Calculated properties

r²SCAN+rVV10, from the optical spectrum predicts that Mo$_3$CsS$_3$ (P6$_3$/m) (wavelength: 633, thickness: 10) has a plasma energy of the free electrons of 1.77 eV.
r²SCAN+rVV10, from the optical spectrum predicts that In$_2$YTe (P4/mmm) has a plasma energy of the free electrons of 5.64 eV.
r²SCAN, from the optical spectrum predicts that Mg2Pd9Pb (I4mm) has a plasma energy of the free electrons of 3.33 eV.
r²SCAN+rVV10, from the optical spectrum predicts that Ta$_7$O$_{15}$ (I-4m2) has a plasma energy of the free electrons of 4.19 eV.